When glassy Ge26As28Te18Se28 is calculated with r²SCAN with HSE06's shift (remark: a learned potential made the glass), the refractive index at 1550 nm is 3.404.